DFT results

DFT (r2SCAN) gives HoCu3Fe4O12 [Im-3] a mean spins with what they induce (Fe) of 4.63 μB.
DFT (r2SCAN) predicts that the cobalt chromium titanium oxide CoCr2TiO6 [No. 146] has a mean spins with what they induce (Co) of 2.91 μB.
r2SCAN+U predicts that CoF2 [P42/mnm] has a mean spins with what they induce (Co) of 3 μB.
r2SCAN+U gives FeRb2Cl2F2 [No. 12] a mean spins with what they induce (Fe) of 4 μB.
DFT (r2SCAN) predicts that intermetallic YMgFe [No. 63] has a mean spins with what they induce (Fe) of 1.85 μB.
DFT (r2SCAN) gives intermetallic ThMn4Al8 [No. 139] (remark: With all its spins parallel, the crystal lies 8.0 meV per spin above this order in r2SCAN, which is far more than in the model. So its spins don't follow the model, and none of these values can be relied on) a mean spins with what they induce (Mn) of 2.58 μB.
DFT (r2SCAN) predicts that the nickel vanadium sulfide NiV2S4 [No. 12] has a mean spins with what they induce (Ni) of 1.53 μB and a mean spins with what they induce (V) of 1.76 μB.
DFT (r2SCAN) gives AuCrS4 [P2/m] a mean spins with what they induce (Cr) of 3 μB.
DFT (r2SCAN) gives the strontium iridium oxide Sr2IrO5 [No. 62] a mean spins with what they induce (Ir) of 2.78 μB.
DFT (r2SCAN) gives the barium samarium iron oxide BaSmFe2O5 [No. 123] a mean spins with what they induce (Fe) of 4.26 μB.
DFT (r2SCAN) gives intermetallic NiPdPtIn [No. 216] a mean spins with what they induce (Ni) of 0.67 μB.
DFT (r2SCAN) predicts that FeBiSbO6 [No. 149] has a mean spins with what they induce (Fe) of 4.03 μB.
r2SCAN+rVV10 gives C22H18CuLu2N2O18 [P-1] a mean spins with what they induce (Cu) of 1 μB.
r2SCAN+rVV10 gives the gadolinium cadmium selenide Gd2CdSe4 [No. 227] a mean spins with what they induce (Gd) of 7 μB.
DFT (r2SCAN) gives the titanium vanadium carbide TiVC2 [No. 194] a mean spins with what they induce (V) of 0.62 μB.
DFT (r2SCAN) gives the calcium ruthenium oxide CaRuO3 [No. 148] a mean spins with what they induce (Ru) of 1.67 μB.
DFT (r2SCAN) gives the calcium rhodium carbide CaRh3C [No. 221] a mean spins with what they induce (Rh) of 0.12 μB.
r2SCAN+U predicts that the strontium manganese molybdenum oxide Sr2MnMoO6 [No. 87] has a mean spins with what they induce (Mn) of 4 μB and a mean spins with what they induce (Mo) of 1 μB.
DFT (r2SCAN) predicts that the calcium platinum oxide Ca2Pt2O7 [No. 227] has a mean spins with what they induce (Pt) of 0.96 μB.
r2SCAN+U+rVV10 gives the rubidium silver vanadium bromide Rb2AgVBr6 [No. 12] a mean spins with what they induce (V) of 2 μB.
r2SCAN+U gives EuCu2Si2 [I4/mmm] a mean spins with what they induce (Eu) of 7.03 μB.
r2SCAN+U predicts that the manganese oxide MnO2 [No. 60] has a mean spins with what they induce (Mn) of 3 μB.